DFT results

[r2SCAN meta-GGA] Ag2CdSiS4 in Pmn21: volume at 300 K = 22.45 Å³/atom, density at 300 K = 4.48 g/cm³, static bulk modulus = 60 GPa